Within r²SCAN, SrCa$_{4}$Au$_{2}$O$_{8}$ [I4/mmm] is found to have a ρ of 6.27 g/cm3, a signed distance to the hull of all other phases (positive above) of 61 meV per atom and a cohesion energy of 4.87 eV per atom. Within r²SCAN, La$_{4}$IrO$_{7}$ [C2/m] is found to have a ρ of 7.67 g/cm3, a signed distance to the hull of all other phases (positive above) of 60 meV per atom, a cohesion energy of 6.70 eV per atom and a D(E$_{F}$) of 0.16 per eV per atom. Mn$_{2}$MoO$_{6}$ [Pbcn] was studied in r²SCAN+U, where its ρ equals 5.26 g/cm3 and its signed distance to the hull of all other phases (positive above) equals 30 meV per atom. Within r²SCAN, Tl2CdSnTe4 [I-42m] is found to have a ρ of 7.03 g/cm3, a signed distance to the hull of all other phases (positive above) of -8 meV per atom and a cohesion energy of 2.59 eV per atom. BaAu$_{2}$S$_{2}$ [I4$_{1}$/amd] was studied in r²SCAN+rVV10, where its ρ equals 7.52 g/cm3, its signed distance to the hull of all other phases (positive above) equals -37 meV per atom and its cohesion energy equals 4.27 eV per atom. Mg$_{4}$CdZnS$_{6}$ [P2/m] was studied in GGA-PBEsol, where its ρ equals 3.682 g/cm3, its average nearest-neighbor distance equals 2.580 Å, its a equals 6.378 Å, its cell length b equals 3.678 Å, its c lattice constant equals 8.984 Å and its conventional unit cell angle β equals 90.09 °. Within GGA-PBEsol, NbIrCuPt [Pmmm] is found to have a ρ of 15.64 g/cm3, an average nearest-neighbor distance of 2.678 Å, an a of 3.727 Å, a cell length b of 3.846 Å, a c lattice constant of 4.027 Å and a mean bond length between the Cu site and its 12 nearest neighbours of 2.735 Å. Within r²SCAN, CaTiRuO6 [P-3] is found to have a ρ of 4.21 g/cm3. Within r²SCAN, LaPtAg [Cmcm] is found to have a ρ of 10.45 g/cm3, a signed distance to the hull of all other phases (positive above) of 41 meV per atom, a cohesion energy of 4.97 eV per atom and a D(E$_{F}$) of 0.51 per eV per atom. Within a learned potential, Si$_{20.5}$Sc$_{10.4}$Al$_{5}$O$_{64.1}$ glass is found to have a mass density of 2.649 g/cm3, a number of atoms per unit volume of 72.37 atoms/nm³ and an average cation CN of 4.482. Within r²SCAN, MgVMo$_{3}$N$_{6}$ [P$\bar{3}$1m] is found to have a ρ of 6.65 g/cm3, a signed distance to the hull of all other phases (positive above) of 18 meV per atom, a cohesion energy of 5.58 eV per atom and a D(E$_{F}$) of 0.17 per eV per atom. Sc$_{2}$SnS$_{4}$ [Pnma] was studied in r²SCAN, where its ρ equals 3.70 g/cm3, its signed distance to the hull of all other phases (positive above) equals 34 meV per atom and its cohesion energy equals 4.96 eV per atom. ScAg8As [Cmcm] was studied in r²SCAN, where its ρ equals 9.17 g/cm3, its signed distance to the hull of all other phases (positive above) equals 80 meV per atom, its cohesion energy equals 3.22 eV per atom and its D(E$_{F}$) equals 0.29 per eV per atom. nickel-copper-boron glass (64 at.% Ni, 11 at.% Cu and 25 at.% B) was studied in r²SCAN (remark: a learned potential made the glass), where its mass density equals 8.261 g/cm3, its mean coordination number ⟨r⟩ equals 11.753, its average bond length equals 2.363 Å and its formation energy per atom equals -0.086 eV per atom. Fe7Co8Sb [Pm-3m] was studied in r²SCAN, where its ρ equals 8.53 g/cm3, its cohesion energy equals 4.71 eV per atom and its D(E$_{F}$) equals 0.40 per eV per atom. Within r²SCAN+rVV10, amorphous In57Hf24Zn12Ga7 oxide (remark: a learned potential made the glass) is found to have a mass density of 7.428 g/cm3, an elastic modulus of 118.128 GPa, a mean coordination of the cations of 5.603, an average bond length of 2.116 Å and a formation energy per atom of -2.304 eV per atom. Within r²SCAN, Na$_{2}$Zn$_{11}$S$_{12}$ [P$\bar{4}$m2] is found to have a ρ of 3.92 g/cm3, a signed distance to the hull of all other phases (positive above) of 15 meV per atom and a cohesion energy of 3.16 eV per atom. Within r²SCAN, Ca$_{2}$TiSe$_{4}$ [P1] is found to have a ρ of 4.09 g/cm3, a signed distance to the hull of all other phases (positive above) of 81 meV per atom, a cohesion energy of 4.51 eV per atom and a D(E$_{F}$) of 0.19 per eV per atom. Ba$_{2}$Ni$_{2}$Si [R$\bar{3}$m] was studied in r²SCAN+rVV10, where its ρ equals 5.32 g/cm3. CuAuGeSe$_{3}$ [P2$_{1}$/c] was studied in r²SCAN+rVV10, where its ρ equals 6.90 g/cm3, its signed distance to the hull of all other phases (positive above) equals 40 meV per atom and its cohesion energy equals 3.56 eV per atom. LiSbTe2 [R-3m] was studied in r²SCAN+rVV10, where its ρ equals 5.68 g/cm3, its signed distance to the hull of all other phases (positive above) equals 24 meV per atom and its cohesion energy equals 2.86 eV per atom. CuAu$_{3}$Al$_{2}$ [Pmn2$_{1}$] was studied in r²SCAN, where its ρ equals 12.73 g/cm3, its signed distance to the hull of all other phases (positive above) equals 18 meV per atom, its cohesion energy equals 3.86 eV per atom and its D(E$_{F}$) equals 0.22 per eV per atom. Within HSE, MgIn2P12N22 [Pm] is found to have a ρ of 3.20 g/cm3 and a signed distance to the hull of all other phases (positive above) of 34 meV per atom. Experimentally, Ni2FeO2(BO3) (Pbam) has a density of 5.19 g/cm³ (bonaccordite, calculated from X-ray cell). Within r²SCAN+U, ludwigite-type Ni$_{2}$FeO$_{2}$(BO$_{3}$) is found to have a ρ of 5.16 g/cm3 and a signed distance to the hull of all other phases (positive above) of -20 meV per atom.